DFT results

With PET-OMat-S (machine-learned potential), we obtain for Cs4Au6S5 in P31m a volume of the unit cell of 542.0 Å³, a number of atoms in the cell of 15 and a volume per atom of 36.13 Å³.

With PBEsol, we obtain for Hf3Ti3In2 in C222 a cell volume V of 309.3 Å³, a number of atoms in the cell of 16 and a volume per atom of 19.33 Å³.

Calculations on Ag2PS3 in P212121 with HSE06 yield a unit cell volume (48 atoms) of 1082 Å³.

With r2SCAN, we obtain for CuIn3Se5 in Fdd2 a conventional cell volume of 3930 Å³ and a number of atoms in the cell of 144.

With HISS+SOC, we obtain for Na2CaHfTe4 in P2/m a unit-cell volume (8 atoms) of 245.3 Å³.

With WC, we obtain for K3Ta2BiO9 in P-3m1 a cell volume (15 atoms) of 200.7 Å³ and a volume per atom of 13.38 Å³.

Calculations on In2BSb3 in I-4m2 with PBEsol yield a cell volume V (Z = 2) of 340.7 Å³.

With r2SCAN, we obtain for LuFe4Si2 in Pnnm a unit cell volume (14 atoms) of 191.9 Å³ and a volume per atom of 13.71 Å³.

Calculations on VWB2 in Imm2 with PBEsol yield a volume of the unit cell of 82.73 Å³ and a number of atoms in the cell of 8.

With LDA, we obtain for IrO2 in P42/mnm a volume of the conventional unit cell of 61.75 Å³ and a number of formula units Z of 2.

Calculations on RbF in Pm-3m with r2SCAN yield a unit cell volume (2 atoms) of 38.48 Å³.

With r2SCAN, we obtain for La3Rh2Pt in P63/mmc a unit-cell volume (Z = 2) of 305.2 Å³.

With r2SCAN, we obtain for WFe2Ni5 in I4/mmm a cell volume V of 183.0 Å³ and a number of formula units Z of 2.

Calculations on CdTe with r2SCAN yield a unit cell volume (Z = 4) of 280.2 Å³.

With MS2, we obtain for GeCoSi in F-43m a cell volume of 160.7 Å³ and a number of atoms in the cell of 12.

Calculations on Fe5Sn in P4/mmm with PET-OMat-S (machine-learned potential) yield a cell volume (Z = 1) of 77.85 Å³.

Calculations on cubic Laves phase SrRh2 with PBE yield a unit cell volume (24 atoms) of 466.1 Å³ and a volume per atom of 19.42 Å³.

With OFR2, we obtain for BaCdPt2Ga in I-4m2 a cell volume V (Z = 2) of 221.0 Å³.

Calculations on FeCoMn2 in Fm-3m with PBEsol yield a volume of the unit cell of 173.6 Å³ and a number of formula units Z of 4.

Calculations on TlFeBr3 in Imma with r2SCAN+U+rVV10 yield a unit cell volume (20 atoms) of 556.2 Å³.

With r2SCAN+rVV10, we obtain for K2Nb3Br9 in C2/m a unit cell volume of 1621 Å³ and a number of formula units Z of 4.

With r2SCAN, we obtain for LaPdSi in P-6m2 a volume of the unit cell of 67.64 Å³ and a number of formula units Z of 1.

With MACE-MPA-0+D3(BJ) (machine-learned potential), we obtain for ScSb3Se2Te4 in R3m a unit-cell volume (hexagonal axes) of 869.2 Å³ and a number of atoms in the cell of 30.

Calculations on La2NiAu in P21/m with r2SCAN yield a cell volume (8 atoms) of 203.8 Å³.

Calculations on Sc3Ru3BP2 in P-62m with r2SCAN yield a unit cell volume (9 atoms) of 127.0 Å³ and a volume per atom of 14.11 Å³.

Calculations on CrTi4NbN6 in P-3m1 with PET-OMat-S (machine-learned potential) yield a unit cell volume of 116.4 Å³ and a number of formula units Z of 1.

With r2SCAN, we obtain for CeZnGe in P63/mmc (remark: doubtful) a cell volume V of 133.7 Å³, a number of atoms in the cell of 6 and a volume per atom of 22.28 Å³.

Calculations on InGaAsCl in R3m with optB88-vdW yield a unit-cell volume (hexagonal axes) of 359.0 Å³ and a number of atoms in the cell of 12.

With PBEsol, we obtain for MgNi2Ga in Fm-3m a unit-cell volume (Z = 4) of 199.2 Å³.

Calculations on Al3B3N5As in Cm with PBEsol yield a unit cell volume (24 atoms) of 251.4 Å³.

With SevenNet-0 (machine-learned potential), we obtain for Lu2InF7 in Cmmm a cell volume V (20 atoms) of 332.8 Å³.

Calculations on Pt3Se4TeS in Cm with vdW-DF3-opt2 yield a volume of the conventional unit cell (18 atoms) of 376.1 Å³ and a volume per atom of 20.89 Å³.